DFT results

crystal	symmetry	method	remark	result
rhombohedral SOF7B	R3	HSE06+D3	-	volume of the conventional unit cell (hexagonal axes, 30 atoms) 568.8 Å³; volume per atom 18.96 Å³
GeSi3O8	C2	rigid-ion Morse (force field)	-	unit cell volume (24 atoms) 347.7 Å³
tetragonal NiNb4Si	P4/mcc	r²SCAN	-	unit cell volume 191.3 Å³; number of atoms in the cell 12
orthorhombic NaOH·H2O	Pna21	r²SCAN	-	unit-cell volume 210.2 Å³; number of formula units Z 4; volume per atom 8.760 Å³
tetragonal AlGa2As3	I-4m2	LDA	-	cell volume V 269.7 Å³; number of formula units Z 2
orthorhombic SnCs2Se3	Cmcm	MACE-MPA-0+D3(BJ) (machine-learned potential)	-	unit cell volume 906.6 Å³; number of atoms in the cell 24; volume per atom 37.77 Å³
monoclinic TlSbP2Se6	P21	r2SCAN+rVV10	-	unit cell volume 540.6 Å³; number of atoms in the cell 20; volume per atom 27.03 Å³
cubic SnAuSb	F-43m	OFR2	-	unit cell volume (12 atoms) 305.4 Å³
LuGa2AlO6	Cm	SevenNet-l3i5+D3(BJ) (machine-learned potential)	doubtful: it relaxed to a cell whose proportions differ from the given one's by over 8%	volume of the conventional unit cell (20 atoms) 234.8 Å³
LaScPtPdZn4	Amm2	GGA-PBEsol	-	unit cell volume 285.5 Å³; number of atoms in the cell 16
1T-PdTe2	-	HSE06+D3(BJ)	-	unit cell volume 68.44 Å³; number of formula units Z 1; volume per atom 22.81 Å³
zinc-blende BeSe	F-43m	LDA	-	unit cell volume 132.2 Å³; number of atoms in the cell 8; volume per atom 16.52 Å³
rock-salt HfN	Fm-3m	GGA-PBE	-	volume of the conventional unit cell (8 atoms) 93.83 Å³
rhombohedral YLaCs2S4	R-3m	r²SCAN	-	volume of the conventional unit cell (hexagonal axes) 745.0 Å³; number of atoms in the cell 24; volume per atom 31.04 Å³
HgCdAs4	C2221	r2SCAN+rVV10	-	cell volume 600.7 Å³; number of formula units Z 4
triclinic C9H7I2Mo	P-1	r2SCAN+rVV10	-	unit-cell volume 497.4 Å³; number of formula units Z 2
rhombohedral AlGa3As4	R3m	GGA-PBEsol	-	conventional cell volume (hexagonal axes) 545.9 Å³; number of formula units Z 3
Ba3GeS4	P4/mmm	r²SCAN	-	unit-cell volume (8 atoms) 243.1 Å³; volume per atom 30.39 Å³
tetragonal ZnMgF4	P-421m	PET-MAD-S 1.6 (machine-learned potential)	-	unit cell volume 134.1 Å³; number of formula units Z 2; volume per atom 11.18 Å³
BaGe2	Pnma	HSEsol	-	conventional cell volume (Z = 8) 703.4 Å³
monoclinic Au3CuPt	C2/c	r²SCAN	-	unit cell volume (20 atoms) 319.6 Å³
Ni5Ag	Cmmm	r2SCAN+rVV10	-	cell volume V 137.9 Å³; number of atoms in the cell 12
tetragonal Nb4Ba2NaO12	P4/mmm	r²SCAN	-	conventional cell volume 258.0 Å³; number of atoms in the cell 19; volume per atom 13.58 Å³
orthorhombic Zr4N3O	Cmmm	LDA	-	volume of the conventional unit cell 186.0 Å³; number of atoms in the cell 16
orthorhombic Sn2Ni2TaY	Pmn21	r²SCAN	-	unit cell volume 232.6 Å³; number of atoms in the cell 12; volume per atom 19.38 Å³
monoclinic CrIn2N3	C2/m	PET-OMat-S (machine-learned potential)	-	cell volume V 143.4 Å³; number of atoms in the cell 12
hexagonal Hf3YN4	P63/mmc	GGA-PBEsol	-	cell volume V (Z = 2) 191.8 Å³
delafossite InCuO2	R-3m	GGA-PBEsol	-	cell volume (hexagonal axes) 164.2 Å³; number of formula units Z 3; volume per atom 13.68 Å³
bcc Hf	-	r²SCAN	-	unit-cell volume 44.32 Å³; number of atoms in the cell 2
Ruddlesden-Popper SnBa2O4	I4/mmm	HSE	-	volume of the conventional unit cell (Z = 2) 228.8 Å³
monoclinic Cu3NiCoPt	Cm	MACE-MPA-0 (machine-learned potential)	-	volume of the unit cell 298.2 Å³; number of formula units Z 4; volume per atom 12.43 Å³
cubic Mn2NF3	F-43m	r2SCAN+U+rVV10	-	cell volume (48 atoms) 707.0 Å³